DFT results

Crystal	Symmetry	Functional	Unit-cell volume [Å³]	Number of formula units Z
ScLaCd6	P4/mmm, #123	PET-OMAD-S (machine-learned potential)	179.7	1